Calculated properties

Task: estimate the PBEsol result for Nb6PtGa (I4/mmm).
Answer: unit-cell volume 269.7 Å³ and number of formula units Z 2

Task: estimate the PBE+D3(BJ) result for Cd2STe (P-4m2).
Answer: volume of the conventional unit cell 118.4 Å³ and number of formula units Z 1

Task: estimate the SG4 result for As1 Nb2 Sb2 Ta1 (Imm2).
Answer: conventional cell volume 467.5 Å³ and number of formula units Z 4

Task: estimate the r2SCAN+D3(BJ) result for C7H7IN2O (P-1).
Answer: conventional cell volume (Z = 2) 413.0 Å³

Q: What does r2SCAN give for Ba1 Cu4 Sb2 (Cmmm)?
A: The unit cell volume is 297.6 Å³ and the number of atoms in the cell is 14.

Q: What does PBEsol give for NaZn2AlO4 (I-42m)?
A: The volume of the conventional unit cell is 188.7 Å³ and the number of formula units Z is 2.

Task: estimate the r2SCAN+D3(BJ) result for gamma-indium(II) selenide (R3m).
Answer: unit cell volume (hexagonal axes) 354.8 Å³ and number of formula units Z 6

Q: What does PET-OMat-S (machine-learned potential) give for GaAlP2 (P3m1)?
A: The cell volume V (4 atoms) is 83.58 Å³.

Task: estimate the GFN1-xTB (tight binding) result for ordered Si0.5Sn0.5 (P6_3/mmc).
Answer: unit cell volume 75.65 Å³, number of atoms in the cell 4 and volume per atom 18.91 Å³

Task: estimate the r2SCAN+rVV10 result for Bi2 S2 Se1 (Pnma).
Answer: unit cell volume (Z = 4) 522.0 Å³

Q: What does vdW-DF-cx give for TiOBr (titanium(III) oxybromide) (Pmmn)?
A: The unit cell volume is 106.8 Å³ and the number of formula units Z is 2.

Q: What does PW91 give for Li2Se (dilithium selenide) (Fm-3m)?
A: The cell volume is 221.3 Å³, the number of atoms in the cell is 12 and the volume per atom is 18.44 Å³.